{"compound": "trigonal Co2NiSi6", "space_group": "P-3m1, #164", "method": "vdW-DF-cx", "cell volume (9 atoms) [Å³]": 116.2}
{"compound": "Mn3As", "space_group": "Cmcm", "method": "r²SCAN", "unit cell volume (16 atoms) [Å³]": 226.4}
{"compound": "orthorhombic GaAl4PAs4", "space_group": "Imm2, #44", "method": "GGA-PBEsol", "unit cell volume (20 atoms) [Å³]": 445.8}
{"compound": "tetragonal ZrNb2Mn", "space_group": "P4/mmm, #123", "method": "r²SCAN", "unit-cell volume (Z = 1) [Å³]": 69.39}
{"compound": "orthorhombic Hf2TiPt3Zn3", "space_group": "Cmcm, #63", "method": "r²SCAN", "cell volume V (36 atoms) [Å³]": 594.7}
{"compound": "BeTe", "space_group": "P42/mnm", "method": "HSE", "unit-cell volume [Å³]": 187.8, "number of atoms in the cell": 8}
{"compound": "SrCrF6", "space_group": "R-3m", "method": "vdW-DF2", "cell volume (hexagonal axes) [Å³]": 318.1, "number of atoms in the cell": 24}
{"compound": "rhombohedral Al5N2P3", "space_group": "R3m, #160", "method": "r²SCAN", "cell volume V (hexagonal axes) [Å³]": 484.9, "number of atoms in the cell": 30}